{"compound": "orthorhombic In₅As₃S₃", "space_group": "Pmm2", "system": "(1 1 0) facet, terminated by half a plane of In over S, from the bulk band edges", "method": "hybrid DFT (HSE06)", "surface EA [eV]": 4.7}
{"compound": "CrRu2Ir", "space_group": "Pnma", "method": "r²SCAN+SOC", "mL(Cr) with spins along the a direction [μB]": 0.032, "mL(Ir) with spins along the a direction [μB]": -0.004, "μ_orb of Cr (spins ∥ b) [μB]": 0.030}
{"compound": "orthorhombic K₂P₃", "space_group": "Fddd", "method": "r²SCAN+rVV10 and r²SCAN", "Fröhlich α (electrons)": 1.96, "polaron binding energy E_pol (electron) [meV]": 42, "polaronic electron mass [m0]": 1.1, "hole Fröhlich coupling constant": 2.87, "hole-polaron binding energy Eb [meV]": 62, "hole polaron effective mass [m0]": 3.3}
{"compound": "pyrochlore gadolinium hafnate", "method": "DFT (r2SCAN)", "Bader partial charge averaged over Gd sites [e]": 2.21, "Bader partial charge averaged over Hf sites [e]": 2.72, "Bader partial charge averaged over O sites [e]": -1.41}
{"compound": "cubic perovskite KPaO₃", "system": "(1 1 0) facet", "method": "DFT (r2SCAN)", "γ_surf [J/m2]": 1.1}
{"compound": "cubic Co₂ZnSn", "space_group": "Fm3̄m", "method": "optB88-vdW", "total magnetic moment per atom [μB per atom]": 0.1}
{"compound": "Mn2SiO6", "space_group": "P42/mnm", "method": "hybrid DFT (HSE06)", "largest atomic magnetic moment [μB]": 2.52, "saturation magnetization [T]": 0.00, "magnetic energy difference ΔE = E_other − EFM (lowest-energy other order) [meV per magnetic atom]": -29}
{"compound": "rhombohedral IGZO", "space_group": "R3m", "system": "vanadium at the Ga position", "method": "r²SCAN with HSE06 band edges", "(+2/+1) thermodynamic transition level above the valence band edge [eV]": 1.70, "(+2/+1) thermodynamic transition level below the conduction band edge [eV]": 1.31, "(+1/0) thermodynamic transition level above the valence band edge [eV]": 2.66}
{"compound": "cubic FeRh₂Ge", "space_group": "Fm3̄m", "method": "PBEsol+DMFT", "highest long-lived on-site d-electron moment in the paramagnetic (PM) phase [μB]": 2.843, "max. d-shell μ_inst [μB]": 2.972}
{"compound": "α-Al2O3", "space_group": "R-3c", "system": "interstitial Cu", "method": "hybrid DFT (HSE06)", "net spin moment at charge +3 [μB]": 2, "net spin moment at charge +2 [μB]": 1, "net spin moment at charge +1 [μB]": 0}
{"compound": "monoclinic NaVF₄", "space_group": "P2₁/c", "method": "r²SCAN+U", "vanadium 3d occupation number per atom": 2.9, "VBM-referenced center of mass of the occupied V 3d partial DOS [eV]": -2.34, "fluorine 2p occupation number per atom": 5.7, "VBM-referenced center of mass of the occupied F 2p partial DOS [eV]": -4.72}
{"compound": "CeCoSi2", "space_group": "Cmcm", "method": "DFT (r2SCAN)", "cell volume per atom [Å³/atom]": 17}
{"compound": "trigonal Ta₂NbFe₈Ga", "space_group": "P3m1", "method": "DFT (r2SCAN)", "mean atoms-in-molecules (AIM) basin volume for Ta [Å³]": 15.3, "mean atoms-in-molecules (AIM) basin volume for Nb [Å³]": 14.3, "mean atoms-in-molecules (AIM) basin volume for Fe [Å³]": 12.5, "mean atoms-in-molecules (AIM) basin volume for Ga [Å³]": 14.4}
{"compound": "bonaccordite (Ni₂FeO₂(BO₃))", "system": "(1 1 1) facet, terminated by FeO (out of FeO₂B) over O, OB (out of FeO₂B) and Ni₂O₄", "method": "r²SCAN+U", "surface relaxation Δz of the outer O atoms (relative to the slab center, outward positive) [Å]": 0.02, "surface relaxation Δz of the outer Fe atoms (relative to the slab center, outward positive) [Å]": -0.31}
{"compound": "rhombohedral lithium metaniobate", "space_group": "R3c", "system": "shear strain of +2.4% between the [0001] and [11̄00] directions", "method": "DFT (r2SCAN)", "min. optical phonon freq. at Γ (imag. as negative) [cm-1]": 154.8, "average high-frequency dielectric constant": 4.891, "direction-averaged n(0)": 2.212, "observed": "unstrained LiNbO3 (R3c): electronic permittivity = 4.5 (single crystal, at 1060 nm, square of refractive index at 1.06 um), refractive index = 2.2 (at 1060 nm, 298 K)"}
{"compound": "orthorhombic Al₂SeO₆", "space_group": "Pnnm", "system": "600 K", "method": "DFT (r2SCAN)", "a-axis phonon thermal conductivity κph [W m-1 K-1]": 9.5, "κL,b [W m-1 K-1]": 13, "LTC along the c-axis [W m-1 K-1]": 12}
{"compound": "RbSr2USe5", "space_group": "Immm", "method": "r²SCAN+rVV10", "shortest U–Se distance [Å]": 2.65, "shortest Sr–Se distance [Å]": 3.03, "shortest Rb–Se distance [Å]": 3.84}
{"compound": "orthorhombic La₄As₂O₃S₆", "space_group": "Iba2", "method": "DFT (r2SCAN)", "electronic dielectric constant": 5.32, "vibrational part of the static dielectric constant": 8.05, "refractive index (RI)": 2.31, "n_max − n_min": 0.108, "below-gap reflectance": 0.156, "electronic contribution to the polarizability [Å³ per formula unit]": 48.3}
{"compound": "CaGeSi", "space_group": "C2/m", "method": "DFT (r2SCAN)", "shortest Si–Si bond length [Å]": 2.40, "shortest Ge–Si distance [Å]": 2.48, "shortest Ca–Si distance [Å]": 3.09}
{"compound": "PtGe₂(010) (Pnnm)/Ba₃P₄(010) (Fdd2)", "method": "r²SCAN+rVV10 with HSE06 band edges", "remark": "this method failed a lab check: a barrier's change between two metals on one substrate", "Schottky barrier to the conduction band [eV]": 0.43, "Schottky barrier to the valence band [eV]": 0.64}
{"compound": "Fe4Te3S", "space_group": "P4mm", "method": "r²SCAN+rVV10", "average electron effective mass [m0]": 3.20}
{"compound": "monoclinic SrAl₄S₇", "space_group": "C2/c", "system": "[010] axis strained uniaxially by +1%", "method": "DD-RSH-CAM", "theoretical E_gap [eV]": 4.7}
{"compound": "orthorhombic CaU(PO₄)₂", "space_group": "Pnma", "method": "r²SCAN+U", "hole effective mass along the b axis [m0]": 18}
{"compound": "monoclinic K₅O₂Cl₂", "space_group": "C2/m", "method": "r²SCAN+rVV10", "total magnetic moment per atom [μB per atom]": 0.1}
{"compound": "orthorhombic trimanganese silicide", "space_group": "Pmmn", "system": "(0 1 0) facet, terminated by half a plane of Mn over MnSi", "method": "DFT (r2SCAN)", "γ_surf [J/m2]": 1.9}
{"compound": "Ni3Rh2Pt4", "space_group": "C2/m", "method": "DFT (r2SCAN)", "density of states at the Fermi level [per eV per atom]": 0.99}
{"compound": "monoclinic Ag₂In₂Te₃S", "space_group": "C2", "system": "Sn_{In}", "method": "r²SCAN+rVV10 with HSE06 band edges", "ZPL for capture of a valence-band hole (initial charge state 0) [eV]": 0.90, "lattice relaxation energy for hole capture by the 0 charge state [eV]": 0.28, "average phonon energy for hole capture in charge state 0 [meV]": 20, "Huang–Rhys factor S (lower bound, hole capture, q = 0)": 14.1, "classical barrier for nonradiative hole capture in charge state 0 [eV]": 0.35, "photoluminescence peak energy for radiative recombination of a valence-band hole with the defect in charge state 0 [eV]": 0.62}
{"compound": "trigonal BaLuP₂O₈", "space_group": "P3̄m1", "method": "MACE-MPA-0 (machine-learned potential)", "single-crystal elastic constant C44 [GPa]": 28.18, "νH": 0.318, "longitudinal sound speed in the polycrystalline material [km s⁻¹]": 4.842, "S-wave velocity of the polycrystalline material [km s⁻¹]": 2.501, "ΘD (elastic) [K]": 328.7}
{"compound": "trigonal ZrNiAuAl", "space_group": "P3̄m1", "method": "PBEsol+DMFT", "highest long-lived on-site d-electron moment in the paramagnetic (PM) phase [μB]": 0.060, "max. d-shell μ_inst [μB]": 1.024, "effective mass enhancement": 1.099}
{"compound": "orthorhombic carborundum", "space_group": "Pnnm", "method": "hybrid DFT (HSE06)", "theoretical E_gap [eV]": 1.6, "observed": "SiC (2H, P63mc): band gap = 3.35 eV (indirect)"}
{"compound": "triclinic Yb₂Cu₃(TeO₃)₄Cl₄", "space_group": "P1̄", "method": "r²SCAN+U+rVV10", "tellurium 5s occupation number per atom": 1.4, "VBM-referenced center of mass of the occupied Te 5s partial DOS [eV]": -8.38, "tellurium 5p occupation number per atom": 1.9, "VBM-referenced center of mass of the occupied Te 5p partial DOS [eV]": -4.28, "chlorine 3p occupation number per atom": 5.5, "VBM-referenced center of mass of the occupied Cl 3p partial DOS [eV]": -1.79}
{"compound": "trigonal Cs₂NdGdS₄", "space_group": "P3̄m1", "method": "r²SCAN+rVV10", "hole effective mass in the ab plane [m0]": 1.2, "mh* (∥ c) [m0]": 8.0}